{"compound": "ZrTi2S5Se", "space_group": "P3m1", "method": "HSE06+D3(BJ)", "calculated smallest valence-to-conduction band gap at the same k-point [eV]": 0.523, "Hill shear modulus [GPa]": 36.71, "Young's modulus E in the Hill approximation [GPa]": 87.80, "c11 [GPa]": 154.6, "c12 [GPa]": 29.57, "c13 [GPa]": 11.81}
{"compound": "strontium copper oxide SrCu2O3", "space_group": "Cmmm, No. 65", "system": "300 K", "method": "r2SCAN", "cubic-to-harmonic force ratio in percent at classical thermal displacements": 20, "percent 4-phonon contribution to τ⁻¹ of heat-carrying phonons": 7, "Wigner coherence term as a percentage of total κ_L": 4}